Calculations on RhTaGe (#62) with r2SCAN with spin–orbit coupling (remark: The undoped crystal's own electrons and holes change the coefficient by 10 μV/K or more up to 10²¹ per cm³ at 300 K, up to 10²¹ at 600 K and up to 10²¹ at 900 K, and the second set's often at heavier doping and lower temperature too. Those values hang on the overlap, and on giving electrons and holes the same relaxation time. HSE06 gives these bands no gap) yield a S (undoped, 300 K) of 19 uV/K, a S (undoped, 600 K) of 11 uV/K and a S (undoped, 900 K) of 4 uV/K. Calculations on Ni2ZrGe2 (I4/mmm) with HSE06 yield a formation energy of -0.64 eV atom⁻¹. Calculations on CuMg2Ge2 (#12) with r2SCAN yield a mean Mg Bader volume of 6.6 Å³, a mean Cu Bader volume of 17.8 Å³ and a mean Ge Bader volume of 28.4 Å³. With MPB, on r2SCAN with the gap of HSE06, we obtain for Pb2TiO9As2 (#14) a minimum wavelength for anomalous GVD in a waveguide of 661 nm. Calculations on GeAsSe (#52) (-1.5% biaxial strain in the (001) plane) with rVV10 yield a lowest q = 0 optical phonon frequency ν_opt (minus sign if imaginary) of 24.10 cm-1. With r2SCAN, we obtain for ScMnRbS3 (#63) an antiferromagnetic-to-paramagnetic transition temperature of 169 K, a mean-field ordering temperature of 384 K, a θ_CW of -496 K, a width of the magnon spectrum of 48 meV and a maximum spin-wave velocity of 28 km s⁻¹. With r2SCAN+rVV10 with HSE06 band edges, we obtain for Fm-3m HfO2(110) on I-42d CuAlTe2(110) a band offset VBM(HfO2) − VBM(CuAlTe2) of -3.33 eV and a band offset CBM(HfO2) − CBM(CuAlTe2) of -0.01 eV. Calculations on a N-on-S substitution (N_S) in PdBaS2 (#63) (in the growth that favours it most) with r2SCAN+rVV10 with HSE06 band edges (remark: further charges may be stable) yield an E_f(q = +1, E_F = E_VBM) of 2.88 eV, an E_f(q = 0, E_F = E_VBM) of 3.20 eV and an E_f(q = -1, E_F = E_VBM) of 4.49 eV.